Simulation summary

Task: estimate the r²SCAN result for orthorhombic ZrRh6Ga5 (Cmmm).
Answer: states at the Fermi level per eV per atom of its element (Zr 4d) 0.25, states at the Fermi level per eV per atom of its element (Rh 4d) 0.32, states at the Fermi level per eV per atom of its element (Ga 4s) 0.031 and states at the Fermi level per eV per atom of its element (Ga 4p) 0.14

Task: estimate the r²SCAN result for tetragonal Ni8P (I4/mmm).
Answer: states at the Fermi level per eV per atom of its element (Ni 3d) 0.81 and states at the Fermi level per eV per atom of its element (P 3p) 0.26

Q: What does r²SCAN give for PtCu4Au (Pmmm)?
A: The states at the Fermi level per eV per atom of its element (Pt 5d) is 0.34, the states at the Fermi level per eV per atom of its element (Cu 3d) is 0.12 and the states at the Fermi level per eV per atom of its element (Au 5d) is 0.065.

Task: estimate the r²SCAN result for cubic Laves phase LaAl2 (Fd-3m).
Answer: states at the Fermi level per eV per atom of its element (La 5d) 0.79, states at the Fermi level per eV per atom of its element (La 4f) 0.096 and states at the Fermi level per eV per atom of its element (Al 3p) 0.39

Q: What does r²SCAN give for orthorhombic La2Pt5Ga3 (Ibam)?
A: The states at the Fermi level per eV per atom of its element (La 5d) is 0.75, the states at the Fermi level per eV per atom of its element (La 4f) is 0.095, the states at the Fermi level per eV per atom of its element (Pt 5d) is 0.25, the states at the Fermi level per eV per atom of its element (Ga 4s) is 0.069 and the states at the Fermi level per eV per atom of its element (Ga 4p) is 0.45.

Task: estimate the r²SCAN result for orthorhombic Zr2AlGe3 (Amm2).
Answer: states at the Fermi level per eV per atom of its element (Zr 4d) 0.49, states at the Fermi level per eV per atom of its element (Al 3p) 0.14, states at the Fermi level per eV per atom of its element (Ge 4s) 0.011 and states at the Fermi level per eV per atom of its element (Ge 4p) 0.10

Task: estimate the r²SCAN result for tetragonal LaSc2Rh (P4/mmm).
Answer: states at the Fermi level per eV per atom of its element (La 5d) 1.49, states at the Fermi level per eV per atom of its element (La 4f) 0.20, states at the Fermi level per eV per atom of its element (Sc 3d) 0.79 and states at the Fermi level per eV per atom of its element (Rh 4d) 0.49

Q: What does r²SCAN give for tetragonal CaFeSn3 (I4mm)?
A: The states at the Fermi level per eV per atom of its element (Ca 3d) is 0.29, the states at the Fermi level per eV per atom of its element (Fe 3d) is 0.89, the states at the Fermi level per eV per atom of its element (Sn 5s) is 0.055 and the states at the Fermi level per eV per atom of its element (Sn 5p) is 0.35.

Q: What does r²SCAN give for LuPbH (P-6m2)?
A: The states at the Fermi level per eV per atom of its element (Lu 5d) is 0.26, the states at the Fermi level per eV per atom of its element (Lu 4f) is 0.001, the states at the Fermi level per eV per atom of its element (Pb 6s) is 0.017, the states at the Fermi level per eV per atom of its element (Pb 6p) is 0.30 and the states at the Fermi level per eV per atom of its element (H 1s) is 0.005.

Q: What does r²SCAN give for Sr2CaPt (Pnma)?
A: The states at the Fermi level per eV per atom of its element (Sr 4d) is 0.60, the states at the Fermi level per eV per atom of its element (Ca 3d) is 0.43 and the states at the Fermi level per eV per atom of its element (Pt 5d) is 0.10.

Q: What does r²SCAN give for W2Ir9Pt (P4/mmm)?
A: The states at the Fermi level per eV per atom of its element (W 5d) is 0.30, the states at the Fermi level per eV per atom of its element (Ir 5d) is 0.55 and the states at the Fermi level per eV per atom of its element (Pt 5d) is 0.69.

Task: estimate the r²SCAN result for Zn2Ga2Al3 (P-1).
Answer: states at the Fermi level per eV per atom of its element (Zn 3d) 0.013, states at the Fermi level per eV per atom of its element (Ga 4s) 0.095, states at the Fermi level per eV per atom of its element (Ga 4p) 0.31 and states at the Fermi level per eV per atom of its element (Al 3p) 0.26

Q: What does r²SCAN give for rhombohedral Pt6ZnGa8 (R-3)?
A: The states at the Fermi level per eV per atom of its element (Pt 5d) is 0.15, the states at the Fermi level per eV per atom of its element (Zn 3d) is 0.010, the states at the Fermi level per eV per atom of its element (Ga 4s) is 0.052 and the states at the Fermi level per eV per atom of its element (Ga 4p) is 0.18.

Q: What does r²SCAN give for orthorhombic TiCo3Al2 (Cmmm)?
A: The states at the Fermi level per eV per atom of its element (Ti 3d) is 0.32, the states at the Fermi level per eV per atom of its element (Co 3d) is 0.26 and the states at the Fermi level per eV per atom of its element (Al 3p) is 0.14.

Q: What does r²SCAN give for HfZrGa6 (P4/mmm)?
A: The states at the Fermi level per eV per atom of its element (Hf 5d) is 0.50, the states at the Fermi level per eV per atom of its element (Zr 4d) is 0.58, the states at the Fermi level per eV per atom of its element (Ga 4s) is 0.11 and the states at the Fermi level per eV per atom of its element (Ga 4p) is 0.21.

Task: estimate the r²SCAN result for trigonal EuCrPoO6 (P-31c).
Answer: states at the Fermi level per eV per atom of its element (Eu 5d) 0.014, states at the Fermi level per eV per atom of its element (Eu 4f) 1.50, states at the Fermi level per eV per atom of its element (Cr 3d) 0.58, states at the Fermi level per eV per atom of its element (Po 6p) 0.010 and states at the Fermi level per eV per atom of its element (O 2p) 0.074

Task: estimate the r²SCAN result for cubic Ba2ScIrO6 (Fm-3m).
Answer: states at the Fermi level per eV per atom of its element (Ba 5d) 0.050, states at the Fermi level per eV per atom of its element (Sc 3d) 0.096, states at the Fermi level per eV per atom of its element (Ir 5d) 1.48 and states at the Fermi level per eV per atom of its element (O 2p) 0.18

Task: estimate the r²SCAN result for hexagonal ScCu2In (P63/mmc).
Answer: states at the Fermi level per eV per atom of its element (Sc 3d) 0.87, states at the Fermi level per eV per atom of its element (Cu 3d) 0.063, states at the Fermi level per eV per atom of its element (In 5s) 0.015 and states at the Fermi level per eV per atom of its element (In 5p) 0.17

Q: What does r²SCAN give for orthorhombic ZnGa2Al2 (Ibam)?
A: The states at the Fermi level per eV per atom of its element (Zn 3d) is 0.009, the states at the Fermi level per eV per atom of its element (Ga 4s) is 0.069, the states at the Fermi level per eV per atom of its element (Ga 4p) is 0.28 and the states at the Fermi level per eV per atom of its element (Al 3p) is 0.23.

Q: What does r²SCAN give for tetragonal Y3Rh2B2N3 (I4/mmm)?
A: The states at the Fermi level per eV per atom of its element (Y 4d) is 0.20, the states at the Fermi level per eV per atom of its element (Rh 4d) is 0.45, the states at the Fermi level per eV per atom of its element (B 2p) is 0.31 and the states at the Fermi level per eV per atom of its element (N 2p) is 0.077.

Task: estimate the r²SCAN result for Sc3RhPdGa3Ge (P-6).
Answer: states at the Fermi level per eV per atom of its element (Sc 3d) 0.62, states at the Fermi level per eV per atom of its element (Rh 4d) 0.30, states at the Fermi level per eV per atom of its element (Pd 4d) 0.11, states at the Fermi level per eV per atom of its element (Ga 4s) 0.025, states at the Fermi level per eV per atom of its element (Ga 4p) 0.37 and states at the Fermi level per eV per atom of its element (Ge 4s) 0.008

Task: estimate the r²SCAN result for tetragonal Sr2Au4In2Al (I4/mmm).
Answer: states at the Fermi level per eV per atom of its element (Sr 4d) 0.38, states at the Fermi level per eV per atom of its element (Au 5d) 0.057, states at the Fermi level per eV per atom of its element (In 5s) 0.072, states at the Fermi level per eV per atom of its element (In 5p) 0.51 and states at the Fermi level per eV per atom of its element (Al 3p) 0.31

Task: estimate the r2SCAN+rVV10 result for orthorhombic Ba2Cd3Bi4 (Cmce).
Answer: states at the Fermi level per eV per atom of its element (Ba 5d) 0.17, states at the Fermi level per eV per atom of its element (Cd 4d) 0.011, states at the Fermi level per eV per atom of its element (Bi 6s) 0.014 and states at the Fermi level per eV per atom of its element (Bi 6p) 0.56

Task: estimate the r2SCAN+rVV10 result for BaPdAs (P-6m2).
Answer: states at the Fermi level per eV per atom of its element (Ba 5d) 0.24, states at the Fermi level per eV per atom of its element (Pd 4d) 0.44, states at the Fermi level per eV per atom of its element (As 4s) 0.021 and states at the Fermi level per eV per atom of its element (As 4p) 0.69